DFT results

crystal & symmetry & theory & result \\
\hline
farringtonite trimagnesium phosphate & - & PBE0 & unit cell volume 319.5 Å³; number of formula units Z 2; volume per atom 12.29 Å³ \\
ZrTi$_{2}$Ni$_{4}$Ge$_{4}$ & Imm2, no. 44 & r2SCAN & volume of the conventional unit cell (Z = 2) 311.6 Å³ \\
Ge8SiC & Imm2 & PBE & unit-cell volume 417.8 Å³; number of formula units Z 2 \\
rock-salt indium(III) nitride & Fm$\bar{3}$m, no. 225 & CHGNet 0.3.0 (machine-learned potential) & volume of the conventional unit cell (8 atoms) 105.6 Å³; volume per atom 13.20 Å³ \\
scandium tantalate (ScTaO$_{4}$) & C2/c, no. 15 & MACE-MPA-0 (machine-learned potential) & volume of the unit cell (Z = 4) 272.9 Å³; volume per atom 11.37 Å³ \\
Sc4CoNi2 & R-3m & r2SCAN & volume of the conventional unit cell (hexagonal axes) 365.2 Å³; number of formula units Z 3 \\
rock-salt NaBr & Fm-3m & RPBE & unit cell volume 237.0 Å³; number of formula units Z 4 \\
PbCdSeTe & P3m1, no. 156 & MACE-MPA-0 (machine-learned potential) & unit cell volume (4 atoms) 151.9 Å³ \\